DFT results

Compound & Space group & System & Method & Result \\
\hline
rocksaline MoMgN2 & - & - & r2SCAN+rVV10 & energy of formation -0.76 eV per atom \\
Ga3Co4Hf2 & C2/m, #12 & - & r²SCAN & shear modulus 71.1 GPa; Young's modulus 184 GPa; Poisson ratio 0.29; density 10.6 g/cm³; hydrostatic bulk modulus 148 GPa; universal anisotropy index 0.66 \\
Y4PS3 & I4/mmm, #139 & - & r²SCAN & mean Bader basin volume (Y) 15.2 Å³; mean Bader basin volume (P) 30.0 Å³; mean Bader basin volume (S) 27.2 Å³ \\
Sr3B2S6 & C2/c & Sr vacancy, site 4e at 0 0.02 0.25 & r2SCAN with HSE06 band edges & transition level above valence band (-1/-2) 1.21 eV; transition level below conduction band (-1/-2) 2.09 eV \\
Lu2S2BrI & Pmm2 & - & HSE06+BSE & refractive index at 589 nm with excitons 2.378 \\
rutile SnO2 & P42/mnm & Al on Sn's site next to Ga on Sn's site & HSE & binding energy (positive if they attract) (Al_Sn(0) + Ga_Sn(-1) → Al_Sn–Ga_Sn(-1)) 0.37 eV; binding energy (positive if they attract) (Al_Sn(-1) + Ga_Sn(-1) → Al_Sn–Ga_Sn(-2)) -0.40 eV \\
HfGe (010) surface & Cmcm, #63 & - & r²SCAN & adsorption energy of whole H2 in r2SCAN -0.31 eV \\
Hf2Ti3Ge4 & Pnma & - & r2SCAN+rVV10 & shear modulus 98 GPa; Young's modulus 242 GPa \\
BaCuTeO6 & P312 & - & r2SCAN shifted to the HSE06 gap & refractive index at 589 nm (across c) 3.15; refractive index at 589 nm (along c) 2.44 \\
Ru5Ta3B2 & P4/mbm, #127 & p-type carriers & HSE06+SOC & Seebeck coefficient at 900 K (doping 1e+18 per cm³) -10 μV/K; Seebeck coefficient at 900 K (doping 1e+19 per cm³) -10 μV/K; Seebeck coefficient at 900 K (doping 1e+20 per cm³) -10 μV/K; Seebeck coefficient at 900 K (doping 1e+21 per cm³) -7 μV/K \\
In2Ba3P4 & C2/c, #15 & P vacancy, Wyck. 8f, x/a = 0.16, y/b = 0.09, z/c = 0.57 & r2SCAN+rVV10 with HSE06 band edges & emission width at 300 K (hole capture at charge 0) 0.33 eV \\
Ba5Ru2O9(O2) & C2/c & (001) surface, ending in half a plane of O over Ba and O, from the bulk band edges & r²SCAN & surface ionization energy 3.00 eV \\
InGdBa2Se5 & Cmc2_1, #36 & 600 K & r2SCAN+rVV10 & lattice thermal conductivity 0.92 W/(m K); isotopically pure lattice thermal conductivity 0.93 W/(m K); lattice thermal conductivity in 100 nm grains 0.79 W/(m K); lattice thermal diffusivity 0.67 mm²/s; isochoric heat capacity 1.37 MJ/(m³ K); heat capacity weighted anharmonic linewidth percent of frequency 3.2 \\
Hg2K & Imma, #74 & - & r²SCAN & field gradient Vzz (K) 0.54 ×10²¹ V/m²; field gradient's asymmetry (K) 0.21; quadrupole coupling size (K) 0.789 MHz; highest NQR line (K) 0.398 MHz \\
HfWSi & Pnma & - & r²SCAN & bulk modulus 211 GPa \\
NpRb4Se5 & I4, #79 & - & r2SCAN+rVV10 & site moments (Np) 2.50 μB \\